Computed values

Task: estimate the GFN1-xTB (tight binding) result for SnGe2 in P6/mmm, hexagonal.
Answer: cell volume (3 atoms) 53.72 Å³

Task: estimate the r²SCAN result for NbTa5Mo6 in Immm, orthorhombic.
Answer: volume of the unit cell 399.3 Å³ and number of formula units Z 2

Q: What does GGA-PBEsol give for CuZnS4 in P2_1/c, monoclinic?
A: The unit-cell volume (Z = 2) is 195.2 Å³.

Task: estimate the SevenNet-l3i5 (machine-learned potential) result for Ta4InSnC2 in Amm2, orthorhombic.
Answer: unit cell volume (Z = 2) 255.3 Å³

Q: What does r²SCAN give for ScIn5O4 in P2/m, monoclinic?
A: The cell volume (10 atoms) is 182.7 Å³.

Q: What does GGA-PBEsol give for Mg7Se6Te in R3m, rhombohedral?
A: The conventional cell volume (hexagonal axes) is 1138 Å³ and the number of formula units Z is 3.

Q: What does SCAN give for tetragonal TiRh?
A: The unit cell volume (2 atoms) is 29.29 Å³ and the volume per atom is 14.65 Å³.

Q: What does GGA-PBEsol give for ZrSi2N4 in R3m, rhombohedral?
A: The cell volume (hexagonal axes) is 435.9 Å³, the number of atoms in the cell is 42 and the volume per atom is 10.38 Å³.

Task: estimate the GFN1-xTB (tight binding) result for NbMoS4 in P-6m2.
Answer: unit cell volume (Z = 1) 102.2 Å³ and volume per atom 17.04 Å³

Task: estimate the GGA-PBEsol result for CdBe4Se5 in I-4m2, tetragonal.
Answer: volume of the conventional unit cell (Z = 2) 377.2 Å³

Q: What does r²SCAN give for HfRhAs in Pnma?
A: The unit cell volume (12 atoms) is 194.2 Å³.

Task: estimate the r²SCAN result for BaZnGe in P6_3/mmc, hexagonal.
Answer: cell volume V 165.6 Å³ and number of formula units Z 2

Q: What does vdW-DF-cx give for MgGaAlO4 in R3m, rhombohedral?
A: The cell volume V (hexagonal axes) is 218.7 Å³, the number of formula units Z is 3 and the volume per atom is 10.42 Å³.

Task: estimate the CHGNet 0.3.0 (machine-learned potential) result for ZrSiO4 in Cmmm, orthorhombic.
Answer: unit cell volume (Z = 2) 126.5 Å³

Task: estimate the MACE-MPA-0+D3(BJ) (machine-learned potential) result for MgO2 in Pa-3, cubic.
Answer: volume of the conventional unit cell (Z = 4) 115.4 Å³ and volume per atom 9.615 Å³

Q: What does r2SCAN+D4 give for Hg2Zn3S5 in R3m, rhombohedral?
A: The volume of the unit cell (hexagonal axes, 30 atoms) is 651.4 Å³.